Simulation summary

[r²SCAN] Cu₅S₄ (No. 121): λ⟨ω²⟩ (r2SCAN) = 157 meV², logarithmic average phonon frequency ω_log in r2SCAN = 15.8 meV